Calculated properties

Within r2SCAN, AlIn3S2Se4 (P1) is found to have a conventional cell volume of 280.8 Å³ and a number of atoms in the cell of 10. Within r2SCAN, Ac2CoNpO6 (P21/c) is found to have a conventional cell volume of 299.0 Å³ and a number of formula units Z of 2. NbAlO3 (R-3, no. 148) was studied in r2SCAN, where its conventional cell volume (hexagonal axes) equals 1036 Å³ and its number of atoms in the cell equals 90. Heusler HfPd2Al (Fm-3m) was studied in PBEsol, where its conventional cell volume equals 255.7 Å³ and its number of atoms in the cell equals 16. Hg3PbS4 (I-42m, no. 121) was studied in PBEsol, where its conventional cell volume equals 438.5 Å³ and its number of formula units Z equals 2. Within r2SCAN, Sn3SeTe2 (P-3m1, no. 164) is found to have a conventional cell volume of 183.2 Å³ and a number of atoms in the cell of 6. AlIn7As8 (P213, no. 198) was studied in r2SCAN+rVV10, where its conventional cell volume equals 1751 Å³ and its number of formula units Z equals 4. Within r2SCAN, Hf3Sc2MgN6 (C2/m, no. 12) is found to have a conventional cell volume (Z = 2) of 272.9 Å³. Within PET-OMAD-S (machine-learned potential), Hg (P6/mmm, no. 191) (remark: doubtful: it relaxed to a cell whose proportions differ from the given one's by over 8%) is found to have a conventional cell volume (3 atoms) of 71.63 Å³. Within PBEsol, TiHf3P4 (P2/c, no. 13) is found to have a conventional cell volume of 269.4 Å³ and a number of atoms in the cell of 16. Within r2SCAN, rhombohedral AlBiO3 (R3c, no. 161) is found to have a conventional cell volume (hexagonal axes) of 333.3 Å³ and a number of formula units Z of 6. Within PBE0, CuSr6Ba23O30 (P1, no. 1) is found to have a conventional cell volume of 1213 Å³ and a number of atoms in the cell of 60. Within r2SCAN, BeSi12N16 (P1, no. 1) is found to have a conventional cell volume (Z = 1) of 294.1 Å³. SnAuMgLi (F-43m, no. 216) was studied in PBEsol, where its conventional cell volume (16 atoms) equals 287.4 Å³. Within r2SCAN, CaF2 (Fm-3m, no. 225) is found to have a conventional cell volume of 162.0 Å³ and a number of atoms in the cell of 12. Within optB88-vdW, Cd2Hg2ZnTe5 (R3m) is found to have a conventional cell volume (hexagonal axes) of 1072 Å³ and a number of atoms in the cell of 30. NiPd2O3 (Pnma) was studied in r2SCAN, where its conventional cell volume (Z = 4) equals 279.6 Å³ and its volume per atom equals 11.65 Å³. Within PBE, antiperovskite ZnCo3C is found to have a conventional cell volume (Z = 1) of 52.02 Å³. Within r2SCAN+rVV10, ScSiS3 (R-3, no. 148) is found to have a conventional cell volume (hexagonal axes, 30 atoms) of 635.7 Å³. Within vdW-DF-cx, CuMgSb (P63/mmc, no. 194) is found to have a conventional cell volume (Z = 2) of 121.9 Å³ and a volume per atom of 20.32 Å³. Within PBEsol, NiPt4Co (P4/mmm, no. 123) is found to have a conventional cell volume of 81.76 Å³ and a number of atoms in the cell of 6. LuKS2 (R-3m, no. 166) was studied in PBEsol, where its conventional cell volume (hexagonal axes) equals 288.1 Å³ and its number of atoms in the cell equals 12. Within MACE-MPA-0 (machine-learned potential), SnNi4Si3 (Cmm2, no. 35) (remark: doubtful: it relaxed to a cell whose proportions differ from the given one's by over 8%) is found to have a conventional cell volume of 205.3 Å³, a number of formula units Z of 2 and a volume per atom of 12.83 Å³. Within PBEsol+D3, InNaRbKF6 (F-43m, no. 216) is found to have a conventional cell volume of 627.1 Å³ and a number of atoms in the cell of 40.